Simulation summary

AgBa2CCo (P4/mmm)
functional: PBEsol+DMFT
largest persistent d-electron local moment in the paramagnet: 1.262 Bohr magnetons
largest instantaneous d-electron local moment: 1.765 Bohr magnetons